{"compound": "Lu3Ru9Ga2B4", "space_group": "P6/mmm", "method": "r2SCAN meta-GGA", "density ρ [g/cm^3]": 10.53, "E_coh [eV atom⁻¹]": 6.02, "density of states at the Fermi level [per eV per atom]": 0.82}
{"compound": "RbMoB3O8", "space_group": "P1", "method": "at 0 K, r²SCAN", "largest component of the clamped Pockels tensor [pm/V]": 10.94, "highest clamped EO figure of merit n³r [pm/V]": 46.3, "n³r^S/ε in the optimum orientation (ε ∥ applied field) [pm/V]": 7.81}
{"compound": "CrFeCN", "space_group": "P3m1", "system": "m/n superlattice, m = 4, n = 4", "method": "GGA-PBE", "remark": "doubtful", "maximum site-projected spin moment [Bohr magnetons]": 2.091}
{"compound": "ordered WS0.75Se1.25", "space_group": "P3m1", "system": "P3m1-ordered, unlike-pair fraction 10%", "method": "HSE06@PBE", "calculated Eg [eV]": 1.19}